## alpha-quartz O2Si (P3221, No. 154), complex of oxygen-site nitrogen and oxygen-site sulfur (NO–SO)
HSE results
remark: shallow levels aren't counted
lowest stable charge: -1 e

## wurtzite GaN (P63mc, No. 186), complex of gallium-site beryllium and gallium-site zinc (BeGa–ZnGa)
HSE results
remark: shallow levels aren't counted
lowest stable charge: -2 e